Calculated properties

ReMo3S4Se2Te2 in P3m1, #156; r²SCAN+D3(BJ); elastic stiffness coefficient c33: 52.35 GPa; elastic stiffness coefficient c44: 16.92 GPa; VRH Poisson's ratio: 0.264